Crystal & Symmetry & Functional & Remark & Net magnetic moment [μB per formula unit] \\
\hline
VNiRh$_2$ & R-3m & r2SCAN & the magnetic order is undecided & 0.50 \\
VAu2 & Cmcm & rev-vdW-DF2 & - & 0.00 \\
cubic perovskite BaSiO$_3$ & - & HSE06 & - & 0.00 \\
tetragonal La$_3$Ni$_2$O$_7$ & - & PBEsol & - & 0.60 \\
Sr$_2$FeNbO$_6$ & P4/mmm & HSE03 & other calculations of this phase find no net moment & 4.90 \\
TlBa$_3$F$_9$ & R-3m & r2SCAN & - & 0.00 \\
Zn$_3$Al$_2$Se$_6$ & C2 & r²SCAN+rVV10 & - & 0.00 \\
In$_2$AlAs$_3$ & I-4m2 & r2SCAN & - & 0.00 \\
SnIrTe & P2$_1$/c & r2SCAN & - & 0.00 \\
TiCuIn & P6$_3$/mmc & r2SCAN & - & 0.00 \\
Pb(OH)$_2$ & Fdd2 & r²SCAN+rVV10 & - & 0.00 \\
PrCoMnSi$_2$ & I-4m2 & PBEsol & other calculations of this phase find no net moment & 0.54 \\
BiGaO$_4$ & Cmmm & r2SCAN & - & 0.00 \\
Pd$_6$B & C2/c & PBEsol & - & 0.00 \\
ZrVO$_4$ & Pnna & r2SCAN & another spin order may be lower & 1.00 \\
URePN & P4/nmm & r2SCAN & - & 1.45 \\
AlGeSe$_3$ & R-3 & r²SCAN+rVV10 & - & 0.00 \\
AlSbO$_4$ & Cmmm & r2SCAN & - & 0.00 \\
Be$_2$Si$_2$AsP$_3$ & C2 & r2SCAN & - & 0.00 \\
Ba20OTe19 & P-1 & r2SCAN & - & 0.00 \\
Mn$_8$Sn$_2$B$_3$ & Pmmn & r2SCAN & - & 0.00 \\
IrGaGe & F-43m & r2SCAN & - & 0.00 \\
NaOs$_2$Si$_2$ & I4/mmm & r2SCAN & - & 0.00 \\
CrMnIr6 & P-6m2 & r2SCAN & - & 0.71 \\